Simulation summary

BaSr<sub>5</sub>O<sub>6</sub> (C2/m) by r2SCAN meta-GGA (remark: without LO-TO splitting) => top optical phonon 430 cm-1
BaAg2AuZn (I4mm) by DFT (PBEsol) (remark: without LO-TO splitting) => top optical phonon 181 cm-1
wurtzite-stannite Cu<sub>2</sub>MgSiSe<sub>4</sub> by r2SCAN meta-GGA (remark: without LO-TO splitting) => top optical phonon 415 cm-1
CaHfSi<sub>2</sub>O<sub>7</sub> (C2) by r2SCAN meta-GGA (remark: without LO-TO splitting) => top optical phonon 1032 cm-1
OsNi<sub>5</sub> (Cmmm) by HSE06 hybrid DFT (remark: without LO-TO splitting) => top optical phonon 276 cm-1
Sr<sub>2</sub>ZnBiAs (Cmc2<sub>1</sub>) by r2SCAN+rVV10 (remark: without LO-TO splitting) => top optical phonon 227 cm-1
platinous sulfide (R3m) by DFT (PBEsol) (remark: without LO-TO splitting) => top optical phonon 380 cm-1
Mg<sub>3</sub>Hg<sub>2</sub>Se<sub>5</sub> (I-4m2) by MACE-MPA-0 (machine-learned potential) (remark: without LO-TO splitting) => top optical phonon 290 cm-1
BaH2TeO2F4 (Pmn21) by r2SCAN meta-GGA (remark: without LO-TO splitting) => top optical phonon 3545 cm-1
Zr<sub>4</sub>Si<sub>2</sub>CN (P-3m1), biaxially strained by -0.75% in the (0001) plane by HSE06 hybrid DFT (remark: without LO-TO splitting) => top optical phonon 592 cm-1
HfTi<sub>5</sub>Mo<sub>2</sub>Ga<sub>4</sub> (C2/m), biaxially strained by +2.4% in the (001) plane by DFT (PBEsol) (remark: without LO-TO splitting) => top optical phonon 289 cm-1
NiPd3S4 (P42/m) by r2SCAN meta-GGA (remark: without LO-TO splitting) => top optical phonon 404 cm-1